First-principles data

When BaAgC3N3 (P21/m) is calculated with DFT (r2SCAN), the heat of formation is -0.17 eV per atom.